DFT results

IrNi2GaB (P4/mmm) / HSEsol / unit cell volume (5 atoms) 57.14 Å³ / volume per atom 11.43 Å³
MgCdHg3O5 (Cm) / MACE-MPA-0 (machine-learned potential) / unit cell volume 281.2 Å³ / number of formula units Z 2
ScAlN2 (R-3m) / r²SCAN / unit cell volume (hexagonal axes) 117.8 Å³ / number of atoms in the cell 12
NbV3Mo2Si2 (Pmm2) / r²SCAN / unit cell volume 112.3 Å³ / number of atoms in the cell 8 / volume per atom 14.04 Å³